Simulation summary

* hexagonal Ti4SiP3 (space group P-6m2, No. 187): PBEsol mass per unit volume 4.25 g/cc, ΔE vs. competing phases 85 meV atom⁻¹, electronic density of states at the Fermi level N(EF) 0.76 per eV per atom
* tetragonal Al2CuSbO6 (space group I4_1/amd, No. 141): r2SCAN+rVV10 mass per unit volume 5.09 g/cc, ΔE vs. competing phases 247 meV atom⁻¹, cohesive energy (E_coh) 5.27 eV/atom